Simulation summary

compound; symmetry; theory; interband contribution to ε_2 at 3 eV; interband contribution to ε_2 at 5 eV
HfPt4Al3; R-3m; r²SCAN; 7.9; 6.7